Calculated properties

PBEsol+DMFT predicts that PdPtNi2 in P4/mmm (on the lattice of FePtNi2) has an electronic heat capacity coefficient γ of 31.008 mJ/(mol K²).
r²SCAN gives Ti4NiIr in #123 an energy above hull of 22 meV/atom, a cohesive energy of 5.61 eV/atom, a states at Fermi level of 0.57 per eV per atom, an unenhanced Sommerfeld coefficient of 8.04 mJ/(mol K²), a density of 8.23 g/cm³ and a formation energy with spin-orbit coupling of -0.518 eV/atom.
PBEsol+DMFT gives TaNb2C in #65 an electronic heat capacity coefficient γ of 5.620 mJ/(mol K²).
GGA-PBEsol gives CSi4 in #12 a lowest optical phonon at the zone centre (negative if imaginary) of 100.5 cm⁻¹, a mean linear thermal expansion coefficient at 300 K of 1.329 10⁻⁶/K, a mean Grüneisen parameter at 300 K of 0.239, a heat capacity at constant pressure at 300 K of 91.95 J/(mol K) and an entropy at 298.15 K of 83.95 J/(mol K).
r²SCAN predicts that RuZnSn4 in #140 has an energy above hull of 32 meV/atom, a cohesive energy of 3.54 eV/atom, a states at Fermi level of 0.24 per eV per atom, an unenhanced Sommerfeld coefficient of 3.36 mJ/(mol K²), a density of 8.48 g/cm³ and a formation energy with spin-orbit coupling of -0.072 eV/atom.
r²SCAN predicts that GdPd2Si2 in #139 has an energy above hull of 0.0 meV/atom, a cohesive energy of 5.27 eV/atom, a states at Fermi level of 0.43 per eV per atom, an unenhanced Sommerfeld coefficient of 5.05 mJ/(mol K²) and a density of 8.25 g/cm³.
r²SCAN gives Y2Ir4AlSn3 in P-4m2 an energy above hull of 161 meV/atom, a cohesive energy of 5.67 eV/atom, a states at Fermi level of 0.62 per eV per atom, an unenhanced Sommerfeld coefficient of 14.6 mJ/(mol K²), a density of 10.91 g/cm³ and a formation energy with spin-orbit coupling of -0.640 eV/atom.
r²SCAN predicts that CoSbS2 in #166 has an energy above hull of 56 meV/atom, a cohesive energy of 3.64 eV/atom, a states at Fermi level of 0.16 per eV per atom, an unenhanced Sommerfeld coefficient of 1.48 mJ/(mol K²), a density of 5.37 g/cm³ and a formation energy with spin-orbit coupling of -0.344 eV/atom.